First-principles data

| Compound | Space group | System | Functional | Third-order anharmonic force in classically sampled thermal configurations as a percent of the harmonic force | Four-phonon share of heat-carrying phonon scattering in per cent | Wave-like tunneling share of κ_L in percent |
|---|---|---|---|---|---|---|
| wurtzite zinc monosulfide | P6₃mc | at 300 kelvin | r²SCAN | 20 | 21 | 0.00 |